hexagonal cobalt(0001)/indium antimonide (111)A contact by r2SCAN+rVV10 with HSE06 band edges (remark: this method failed a lab check: a barrier's change between two metals on one substrate) => Schottky barrier Φ_n -0.0538 eV, Schottky barrier Φ_p 0.143 eV
ScMo2O6(10-1) slab (space group P2_1, #4) by r2SCAN+U => E_ads(H2O) on a metal or metalloid ion -1.37 eV, E_ads(NH3) on a metal or metalloid ion -1.59 eV, adsorption energy difference (H2O minus NH3) at a metal or metalloid cation site 0.22 eV